r2SCAN-L run on InSr2Si in Amm2 finished: density of electronic states g(E) within roughly 0.4 eV on either side of the Fermi level = 0.400 states/eV per atom
r2SCAN run on Cu5GeP in P4/mmm finished: elastic stiffness C11 = 217 GPa, elastic stiffness C12 = 73.6 GPa, elastic stiffness C13 = 117 GPa, elastic stiffness C33 = 179 GPa, elastic stiffness C44 = 71.7 GPa, elastic stiffness C66 = 32.2 GPa
PBEsol+DMFT run on Ni5GaSe2 in I4/mmm, -2% biaxial strain in the (001) plane finished: largest screened d-shell local moment in the paramagnetic phase = 0.084 μB, maximum instantaneous local moment of a d shell = 1.024 μB, quasiparticle mass renormalization = 1.397
HSE06 run on a-O-Ga (40 at.% Ga, balance O), P_Ga center (remark: this method missed its lab check; a learned potential made the glass) finished: σ of the vertical level E − EV over sites, q = 0 → +1 = 0.15 eV, σ of the vertical level E − EV over sites, q = -1 → 0 = 0.35 eV